Simulation summary

Q: What does a dielectric-dependent hybrid+SOC give for β-Ga2O3/β-In0.25Ga1.75O3 on β-Ga2O3(001)?
A: The conduction band offset of β-In0.25Ga1.75O3 with respect to β-Ga2O3 is -0.168 eV, the computed band gap of β-Ga2O3 is 5.04 eV and the computed band gap of β-In0.25Ga1.75O3 is 4.86 eV.

Task: estimate the HSE06+SOC result for the In0.3125Al0.6875P–In0.25Al0.5625Ga0.1875As0.3125P0.6875 heterointerface, strained to GaAs (001).
Answer: conduction band offset of In0.25Al0.5625Ga0.1875As0.3125P0.6875 with respect to In0.3125Al0.6875P 0.128 eV, valence band offset of In0.3125Al0.6875P with respect to In0.25Al0.5625Ga0.1875As0.3125P0.6875 -0.249 eV, computed band gap of In0.3125Al0.6875P 2.087 eV and computed band gap of In0.25Al0.5625Ga0.1875As0.3125P0.6875 1.966 eV

Q: What does HSE06+SOC give for Zn0.25Cd0.75Se/ZnS0.1875Te0.8125 on ZnTe(001)?
A: The conduction band offset of ZnS0.1875Te0.8125 with respect to Zn0.25Cd0.75Se is 0.988 eV, the valence band offset of Zn0.25Cd0.75Se with respect to ZnS0.1875Te0.8125 is -0.674 eV, the computed band gap of Zn0.25Cd0.75Se is 1.469 eV and the computed band gap of ZnS0.1875Te0.8125 is 1.783 eV.

Q: What does a dielectric-dependent hybrid+SOC give for KNb0.5Sb0.5O3/AgNbO3 on Y0.5Bi0.5ScO3(001) (remark: this method failed a lab check: barrier for electrons)?
A: The conduction band offset of AgNbO3 with respect to KNb0.5Sb0.5O3 is -1.12 eV.

Q: What does HSE06+SOC give for Al0.9375Ga0.0625As/AlAs0.875P0.125 on GaAs(001)?
A: The conduction band offset of AlAs0.875P0.125 with respect to Al0.9375Ga0.0625As is -0.087 eV, the valence band offset of Al0.9375Ga0.0625As with respect to AlAs0.875P0.125 is 0.092 eV, the computed band gap of Al0.9375Ga0.0625As is 1.968 eV and the computed band gap of AlAs0.875P0.125 is 1.974 eV.

Q: What does HSE06+SOC give for the In0.875Ga0.125As0.5Sb0.5–In0.9375Al0.0625As0.75Sb0.25 heterointerface, strained to GaSb (001)?
A: The conduction band offset of In0.9375Al0.0625As0.75Sb0.25 with respect to In0.875Ga0.125As0.5Sb0.5 is -0.168 eV, the valence band offset of In0.875Ga0.125As0.5Sb0.5 with respect to In0.9375Al0.0625As0.75Sb0.25 is 0.221 eV, the computed band gap of In0.875Ga0.125As0.5Sb0.5 is 0.122 eV and the computed band gap of In0.9375Al0.0625As0.75Sb0.25 is 0.175 eV.

Task: estimate the HSE06+SOC result for Si/Si0.5625Ge0.4375 on Si0.75Ge0.25(001).
Answer: conduction band offset of Si0.5625Ge0.4375 with respect to Si 0.307 eV, valence band offset of Si with respect to Si0.5625Ge0.4375 -0.333 eV, computed band gap of Si 0.961 eV and computed band gap of Si0.5625Ge0.4375 0.936 eV

Task: estimate the HSE06+SOC result for Al0.375Ga0.625As/In0.3125Ga0.6875P on GaAs(001).
Answer: conduction band offset of In0.3125Ga0.6875P with respect to Al0.375Ga0.625As -0.046 eV, valence band offset of Al0.375Ga0.625As with respect to In0.3125Ga0.6875P 0.194 eV, computed band gap of Al0.375Ga0.625As 1.812 eV and computed band gap of In0.3125Ga0.6875P 1.960 eV

Q: What does HSE06+SOC give for the In0.375Al0.1875Ga0.4375N–Al0.875Ga0.125N heterointerface, strained to In0.0625Ga0.9375N (0001)?
A: The conduction band offset of Al0.875Ga0.125N with respect to In0.375Al0.1875Ga0.4375N is 1.87 eV, the computed band gap of In0.375Al0.1875Ga0.4375N is 2.20 eV and the computed band gap of Al0.875Ga0.125N is 4.66 eV.

Task: estimate the HSE06+SOC result for the In0.0625Ga0.9375N–In0.25Al0.1875Ga0.5625N heterointerface, strained to GaN (0001).
Answer: conduction band offset of In0.25Al0.1875Ga0.5625N with respect to In0.0625Ga0.9375N -0.280 eV, computed band gap of In0.0625Ga0.9375N 2.96 eV and computed band gap of In0.25Al0.1875Ga0.5625N 2.68 eV

Q: What does HSE06+SOC give for the In0.6875Ga0.3125As–InAs heterointerface, strained to InP (001)?
A: The conduction band offset of InAs with respect to In0.6875Ga0.3125As is -0.068 eV, the valence band offset of In0.6875Ga0.3125As with respect to InAs is -0.090 eV, the computed band gap of In0.6875Ga0.3125As is 0.477 eV and the computed band gap of InAs is 0.319 eV.

Task: estimate the HSE06+SOC result for the Si–Si0.1875Ge0.8125 heterointerface, strained to Si (001).
Answer: conduction band offset of Si0.1875Ge0.8125 with respect to Si 0.298 eV, valence band offset of Si with respect to Si0.1875Ge0.8125 -0.850 eV, computed band gap of Si 1.123 eV and computed band gap of Si0.1875Ge0.8125 0.571 eV

Q: What does a dielectric-dependent hybrid+SOC give for Ba0.5Ca0.5Zr0.5Hf0.5O3/BaSnO3 on BaSnO3(001) (remark: this method failed a lab check: barrier for electrons)?
A: The conduction band offset of BaSnO3 with respect to Ba0.5Ca0.5Zr0.5Hf0.5O3 is -2.82 eV.

Q: What does HSE06+SOC give for Al0.3125Ga0.6875N/AlN on Al0.3125Ga0.6875N(0001)?
A: The conduction band offset of AlN with respect to Al0.3125Ga0.6875N is 1.022 eV, the computed band gap of Al0.3125Ga0.6875N is 3.878 eV and the computed band gap of AlN is 5.252 eV.

Task: estimate the HSE06+SOC result for the Si0.75Ge0.25–Si0.25Ge0.75 heterointerface, strained to Si0.75Ge0.25 (001).
Answer: conduction band offset of Si0.25Ge0.75 with respect to Si0.75Ge0.25 0.227 eV, valence band offset of Si0.75Ge0.25 with respect to Si0.25Ge0.75 -0.519 eV, computed band gap of Si0.75Ge0.25 1.02 eV and computed band gap of Si0.25Ge0.75 0.728 eV

Task: estimate the HSE06+SOC result for the InP–In0.9375Ga0.0625As0.8125P0.1875 heterointerface, strained to InP (001).
Answer: conduction band offset of In0.9375Ga0.0625As0.8125P0.1875 with respect to InP -0.382 eV, valence band offset of InP with respect to In0.9375Ga0.0625As0.8125P0.1875 -0.479 eV, computed band gap of InP 1.384 eV and computed band gap of In0.9375Ga0.0625As0.8125P0.1875 0.523 eV